First-principles data

compound & symmetry & system & functional & result \\
\hline
AmSe$_{2}$I$_{2}$ & P$\bar{1}$, triclinic & - & r²SCAN+rVV10 & occupied I 5p band centre relative to E$_{F}$ -1.95 eV \\
ordered In$_{0.8}$Al$_{0.2}$P$_{0.2}$As$_{0.8}$ & Cm, monoclinic & neutral $\mathrm{Ar_{i}}$ defect, 30-site supercell & LDA & calculated E$_{LUMO}$ − E$_{HOMO}$ 0.030 eV \\